First-principles data

Compound & Symmetry & System & Functional & Remark & Result \\
\hline
amorphous Ti67Ge33 oxide & - & - & r²SCAN+rVV10 & a learned potential made the glass & 300 K min. thermal conductivity (Cahill-Pohl) 0.98 W m-1 K-1; Cahill–Pohl κ_min(T → ∞) 1.1 W m-1 K-1; longitudinal elastic wave speed 5.20 km s⁻¹; shear-wave velocity VS 2.80 km s⁻¹ \\
orthorhombic Na2MgSiO4 & #33 & - & r²SCAN & - & mean onsite force constant of the sodium atoms 64 N/m; mean onsite force constant of the magnesium atoms 236 N/m; mean onsite force constant of the silicon atoms 733 N/m; mean onsite force constant of the oxygen atoms 283 N/m \\
triclinic C12H14Cl2O5S & #2 & - & r²SCAN+rVV10 & - & effective hole mass along a direction 8 degrees from the crystallographic b axis 5.8 m₀; m*h (20° off [011]) 17 m₀ \\
ScZrCu2Sn2 & P3m1 & - & r²SCAN & - & C11 200 GPa; C12 75.0 GPa; C13 59.1 GPa; C33 140 GPa; C44 73.6 GPa; C14 0.1 GPa \\
orthorhombic La2IrIn & #63 & - & r²SCAN & - & DOS at the Fermi level (SOC included) 0.59 per eV per atom \\
monoclinic PbZn2HgSe2Te2 & #8 & - & HSE06 & - & wavenumber of the lowest-lying optical phonon at the Brillouin zone centre (negative if imaginary) 23.56 cm⁻¹ \\
hexagonal Na3Ca3AlP4 & #186 & at 600 K & r²SCAN & - & phononic part of the thermal conductivity for heat flow along the crystallographic a axis 1.1 W m-1 K-1; κL along b 1.1 W m-1 K-1; lattice thermal conductivity along [001] 1.2 W m-1 K-1 \\
Pd2Sn & Pnma & - & r²SCAN & - & atomic volume 16.8 A^3/atom \\